Compound & Symmetry & Functional & Result & experiment \\
\hline
CoGa5Ni4 & No. 123 & r²SCAN & formation energy relative to the convex hull 49 meV/atom; atomisation energy per atom 4.08 eV atom⁻¹; N(EF) 0.39 per eV per atom; bare linear specific-heat coefficient γb 9.1 mJ/(mol K²); calculated density 8.98 g/cc & - \\
AgCa2Pd4Sb3 & No. 115 & r²SCAN & formation energy relative to the convex hull 43 meV/atom; atomisation energy per atom 3.81 eV atom⁻¹; N(EF) 0.45 per eV per atom; bare linear specific-heat coefficient γb 10.7 mJ/(mol K²); calculated density 7.45 g/cc; formation energy with SOC -0.702 eV atom⁻¹ & - \\
BiGeSr4 & No. 15 & r²SCAN & formation energy relative to the convex hull 86 meV/atom; atomisation energy per atom 2.95 eV atom⁻¹; N(EF) 0.23 per eV per atom; bare linear specific-heat coefficient γb 3.30 mJ/(mol K²); calculated density 4.48 g/cc; formation energy with SOC -0.717 eV atom⁻¹ & - \\
B4HfTa2Ti & No. 25 & r²SCAN & formation energy relative to the convex hull 27 meV/atom; atomisation energy per atom 7.32 eV atom⁻¹; N(EF) 0.41 per eV per atom; bare linear specific-heat coefficient γb 7.84 mJ/(mol K²); calculated density 11.44 g/cc; formation energy with SOC -0.857 eV atom⁻¹ & - \\
FeNiRuTa & No. 47 & r²SCAN & formation energy relative to the convex hull 81 meV/atom; atomisation energy per atom 6.10 eV atom⁻¹; N(EF) 0.47 per eV per atom; bare linear specific-heat coefficient γb 4.48 mJ/(mol K²); calculated density 12.36 g/cc; formation energy with SOC -0.214 eV atom⁻¹ & - \\
Mn17Sc2 & No. 1 & r²SCAN & formation energy relative to the convex hull 57 meV/atom; atomisation energy per atom 3.31 eV atom⁻¹; N(EF) 0.55 per eV per atom; bare linear specific-heat coefficient γb 24.7 mJ/(mol K²); calculated density 5.73 g/cc & - \\
AsBr4Ra4 & No. 12 & r2SCAN+rVV10 & formation energy relative to the convex hull 92 meV/atom; atomisation energy per atom 3.69 eV atom⁻¹; N(EF) 0.42 per eV per atom; bare linear specific-heat coefficient γb 8.82 mJ/(mol K²); calculated density 5.43 g/cc; formation energy with SOC -1.940 eV atom⁻¹ & - \\
IrPt6Zn & No. 12 & r²SCAN & formation energy relative to the convex hull 87 meV/atom; atomisation energy per atom 5.45 eV atom⁻¹; N(EF) 1.19 per eV per atom; bare linear specific-heat coefficient γb 22.48 mJ/(mol K²); calculated density 19.85 g/cc; formation energy with SOC -0.112 eV atom⁻¹ & - \\
Ag3CrBr2Cl6 & C2/m & r2SCAN+U & formation energy relative to the convex hull 47 meV/atom; N(EF) 0.36 per eV per atom; bare linear specific-heat coefficient γb 10.1 mJ/(mol K²); calculated density 4.34 g/cc & - \\
Cu3InPd12 & No. 123 & r²SCAN & formation energy relative to the convex hull 18 meV/atom; atomisation energy per atom 4.11 eV atom⁻¹; N(EF) 0.99 per eV per atom; bare linear specific-heat coefficient γb 37.4 mJ/(mol K²); calculated density 11.26 g/cc & - \\
Ag5Bi2O6 & No. 162 & r²SCAN & formation energy relative to the convex hull 19 meV/atom; atomisation energy per atom 3.35 eV atom⁻¹; N(EF) 0.32 per eV per atom; bare linear specific-heat coefficient γb 9.8 mJ/(mol K²); calculated density 8.47 g/cc; formation energy with SOC -0.507 eV atom⁻¹ & - \\
Bi2MgRh2 & No. 59 & r²SCAN & formation energy relative to the convex hull 92 meV/atom; atomisation energy per atom 3.69 eV atom⁻¹; N(EF) 0.45 per eV per atom; bare linear specific-heat coefficient γb 5.35 mJ/(mol K²); calculated density 10.41 g/cc; formation energy with SOC -0.199 eV atom⁻¹ & - \\
AgAs2Pd8 & No. 8 & r²SCAN & formation energy relative to the convex hull 38 meV/atom; atomisation energy per atom 4.02 eV atom⁻¹; N(EF) 0.43 per eV per atom; bare linear specific-heat coefficient γb 11.2 mJ/(mol K²); calculated density 10.67 g/cc & - \\
Sc10Ge3Bi3 & P-62m & r²SCAN & formation energy relative to the convex hull 55 meV/atom; atomisation energy per atom 4.44 eV atom⁻¹; N(EF) 0.76 per eV per atom; bare linear specific-heat coefficient γb 28.5 mJ/(mol K²); calculated density 6.05 g/cc; formation energy with SOC -0.752 eV atom⁻¹ & - \\
CuGe2Sc2 & No. 12 & r²SCAN & formation energy relative to the convex hull 49 meV/atom; atomisation energy per atom 4.68 eV atom⁻¹; N(EF) 0.47 per eV per atom; bare linear specific-heat coefficient γb 5.50 mJ/(mol K²); calculated density 5.70 g/cc & - \\
Ag4Sc3Y & No. 123 & r²SCAN & formation energy relative to the convex hull 6 meV/atom; atomisation energy per atom 3.73 eV atom⁻¹; N(EF) 0.68 per eV per atom; bare linear specific-heat coefficient γb 12.72 mJ/(mol K²); calculated density 6.52 g/cc & - \\
RhRu5Ta4 & No. 12 & r²SCAN & formation energy relative to the convex hull 5 meV/atom; atomisation energy per atom 7.31 eV atom⁻¹; N(EF) 0.44 per eV per atom; bare linear specific-heat coefficient γb 10.4 mJ/(mol K²); calculated density 14.42 g/cc; formation energy with SOC -0.445 eV atom⁻¹ & - \\
Co5PdTe12 & C2/m & r2SCAN+rVV10 & formation energy relative to the convex hull 32 meV/atom; atomisation energy per atom 3.49 eV atom⁻¹; N(EF) 0.42 per eV per atom; bare linear specific-heat coefficient γb 18.0 mJ/(mol K²); calculated density 7.61 g/cc; formation energy with SOC -0.186 eV atom⁻¹ & - \\
LaSc2Te4 & Cmcm & r2SCAN+rVV10 & formation energy relative to the convex hull 33 meV/atom; atomisation energy per atom 4.81 eV atom⁻¹; N(EF) 0.47 per eV per atom; bare linear specific-heat coefficient γb 7.70 mJ/(mol K²); calculated density 5.86 g/cc; formation energy with SOC -1.566 eV atom⁻¹ & - \\
NiPt3Si4Sr2 & No. 115 & r²SCAN & formation energy relative to the convex hull 52 meV/atom; atomisation energy per atom 5.27 eV atom⁻¹; N(EF) 0.46 per eV per atom; bare linear specific-heat coefficient γb 10.9 mJ/(mol K²); calculated density 8.64 g/cc; formation energy with SOC -0.865 eV atom⁻¹ & - \\
YbAgSe2 & P212121 & r2SCAN+rVV10 & formation energy relative to the convex hull 21 meV/atom; atomisation energy per atom 3.94 eV atom⁻¹; N(EF) 0.62 per eV per atom; bare linear specific-heat coefficient γb 5.88 mJ/(mol K²); calculated density 7.62 g/cc; formation energy with SOC -1.255 eV atom⁻¹ & density 7.64 g/cm³ (orthorhombic, AgErSe2 type, X-ray density) \\
As2C2Hf3Nb & No. 156 & r²SCAN & formation energy relative to the convex hull 17 meV/atom; atomisation energy per atom 6.83 eV atom⁻¹; N(EF) 0.43 per eV per atom; bare linear specific-heat coefficient γb 8.08 mJ/(mol K²); calculated density 10.82 g/cc; formation energy with SOC -1.023 eV atom⁻¹ & - \\
CaIrZn2 & No. 63 & r²SCAN & formation energy relative to the convex hull 66 meV/atom; atomisation energy per atom 3.43 eV atom⁻¹; N(EF) 0.45 per eV per atom; bare linear specific-heat coefficient γb 4.20 mJ/(mol K²); calculated density 7.98 g/cc; formation energy with SOC -0.375 eV atom⁻¹ & - \\
AlAuY2 & No. 123 & r²SCAN & formation energy relative to the convex hull 88 meV/atom; atomisation energy per atom 4.45 eV atom⁻¹; N(EF) 0.64 per eV per atom; bare linear specific-heat coefficient γb 6.08 mJ/(mol K²); calculated density 7.08 g/cc; formation energy with SOC -0.646 eV atom⁻¹ & - \\
HfZrPd4Zn2 & P4/mmm & r²SCAN & formation energy relative to the convex hull 29 meV/atom; atomisation energy per atom 4.60 eV atom⁻¹; N(EF) 0.54 per eV per atom; bare linear specific-heat coefficient γb 10.08 mJ/(mol K²); calculated density 10.62 g/cc; formation energy with SOC -0.671 eV atom⁻¹ & - \\
Al7Ba3Mg2 & No. 166 & r²SCAN & formation energy relative to the convex hull 40 meV/atom; atomisation energy per atom 3.10 eV atom⁻¹; N(EF) 0.43 per eV per atom; bare linear specific-heat coefficient γb 12.1 mJ/(mol K²); calculated density 3.62 g/cc & - \\
Ir2Zr3 & No. 164 & r²SCAN & formation energy relative to the convex hull 51 meV/atom; atomisation energy per atom 7.07 eV atom⁻¹; N(EF) 0.58 per eV per atom; bare linear specific-heat coefficient γb 6.85 mJ/(mol K²); calculated density 10.67 g/cc; formation energy with SOC -0.803 eV atom⁻¹ & - \\
Hf2ZrPd2Cu2As4 & Pm & r²SCAN & formation energy relative to the convex hull 73 meV/atom; atomisation energy per atom 4.88 eV atom⁻¹; N(EF) 0.37 per eV per atom; bare linear specific-heat coefficient γb 9.5 mJ/(mol K²); calculated density 9.37 g/cc; formation energy with SOC -0.706 eV atom⁻¹ & - \\
Sr2Fe4GeP3 & Amm2 & r²SCAN & formation energy relative to the convex hull 53 meV/atom; atomisation energy per atom 4.26 eV atom⁻¹; N(EF) 0.57 per eV per atom; bare linear specific-heat coefficient γb 13.3 mJ/(mol K²); calculated density 5.13 g/cc & - \\
CeCu2La3O8 & No. 99 & r2SCAN+U & formation energy relative to the convex hull 22 meV/atom; N(EF) 0.26 per eV per atom; bare linear specific-heat coefficient γb 8.4 mJ/(mol K²); calculated density 6.87 g/cc & - \\
AgAu2 & No. 164 & r²SCAN & formation energy relative to the convex hull 32 meV/atom; atomisation energy per atom 3.27 eV atom⁻¹; N(EF) 0.27 per eV per atom; bare linear specific-heat coefficient γb 1.89 mJ/(mol K²); calculated density 15.81 g/cc; formation energy with SOC -0.032 eV atom⁻¹ & - \\
Heusler DyInPd2 & - & r²SCAN & formation energy relative to the convex hull 0.0 meV/atom; N(EF) 0.48 per eV per atom; bare linear specific-heat coefficient γb 4.56 mJ/(mol K²); calculated density 10.66 g/cc & - \\